First-principles data

r²SCAN run on CoCu4 (space group P42/m) (remark: another spin order may be lower) finished: total spin moment per formula unit = 1.73 μB
r2SCAN+U+rVV10 run on Br₆H₂Mo (space group P1̄) finished: magnetic moment = 2.00 μB per formula unit
r²SCAN run on ZnAl4P2Se4 (space group C222) finished: net moment per formula unit = 0.00 μB
r²SCAN run on CuScSi (space group P6̄m2) finished: net moment = 0.00 μB/formula unit
r2SCAN+rVV10 run on Ga₂S₅Ti (space group Pm) finished: magnetic moment = 0.00 μB per formula unit
r2SCAN+rVV10 run on InLa₂Rh (space group P4/mmm) finished: total magnetic moment per formula unit = 0.00 μB
r²SCAN run on Ti3SnC (space group Pm-3m) finished: net moment = 0.00 μB/formula unit
PBE+U run on F₁₂MgNi₃Rb₄ (space group Cmmm) (remark: another spin order may be lower) finished: total spin moment per formula unit = 2.0 μB
r2SCAN+rVV10 run on Ca₅P₃ (space group P6₃/mcm) (remark: the magnetic order is undecided) finished: magnetic moment per formula unit = 0.97 μB
r2SCAN+rVV10 run on Ge₂SeTe (space group R3m) finished: total spin moment = 0.00 μB per formula unit
r2SCAN+U run on CoCsF₆K₂ (space group P1̄) (remark: the magnetic order is undecided) finished: magnetic moment per formula unit = 0.00 μB
r2SCAN+U run on Al₂Ga₂O₉Sb₂ (space group Pbam) finished: net magnetic moment = 0.00 μB/formula unit
GGA-PBEsol run on Cu₂GaSr (space group R3̄m) finished: magnetic moment per formula unit = 0.00 μB
r2SCAN+rVV10 run on P₁₅S₂ (space group P2₁/c) finished: net moment = 0.00 μB/formula unit
rev-vdW-DF2 run on 3R-NbS₂ finished: total spin moment = 0.00 μB/formula unit
r²SCAN run on Co₂RuSc₁₂Si₂Sn (space group Immm) (remark: the magnetic order is undecided) finished: magnetic moment per formula unit = 0.00 μB
r²SCAN run on Ni₁₅Sc₆Si₇ (space group R3̄m) (remark: the magnetic order is undecided) finished: total magnetic moment per formula unit = 0.77 μ_B
HSE run on F₆FeIn (space group R3̄) (remark: not the ground state) finished: magnetic moment = 5.00 μB per formula unit
r²SCAN run on C₃Nb₂Zr (space group C2/m) finished: total magnetic moment = 0.00 μB/formula unit
r²SCAN run on Co₂NiPtSi₄ (space group Amm2) (remark: another spin order may be lower) finished: magnetic moment per formula unit = 0.93 μB
LAK run on GdRh (space group Pm3̄m) finished: magnetic moment = 6.91 μB/formula unit
r2SCAN+rVV10 run on Sb₄ScY₃ (space group Pm3̄m) finished: total magnetic moment per formula unit = 0.00 μB
r²SCAN run on AlO(OH) (space group C2/m) finished: magnetic moment = 0.00 μB/formula unit
PBE+U run on CoMn₂MoO₆ (space group R3) (remark: other calculations of this phase find no net moment) finished: net moment per formula unit = 13.0 μB
GGA-PBEsol run on CsFe2Sb2 (space group I4/mmm) (remark: another spin order may be lower) finished: total spin moment per formula unit = 3.82 μB
r²SCAN run on Ba₂CsH₁₁Mn₂ (space group I4/mmm) finished: total spin moment = 8.0 μB per formula unit
rVV10 run on B2 AlCo (space group Pm3̄m) finished: magnetic moment = 0.00 μB/formula unit
vdW-DF-C09 run on Cl₃CuLi (space group Cmc2₁) (remark: another spin order may be lower) finished: net moment per formula unit = 0.80 μB
r²SCAN run on half-Heusler AlGeLi finished: magnetic moment per formula unit = 0.00 μB
optB88-vdW run on CuHgO₆Se₂ (space group P2₁/c) (remark: in its own antiferromagnetic order) finished: net moment per formula unit = 0.00 μB
r²SCAN run on Au₄Cd₂La (space group I4/mmm) finished: total magnetic moment = 0.00 μB per formula unit
r²SCAN run on Ba₂Hf₂KO₉Sb (space group P3̄m1) finished: magnetic moment per formula unit = 0.00 μB